Simulation summary

We ran r2SCAN on monoclinic Ag6P2TeS7 (Pm, monoclinic) and found that its average distance between each S atom and its closest neighbour is 2.062 Å and its average distance between each Te atom and its closest neighbour is 2.458 Å.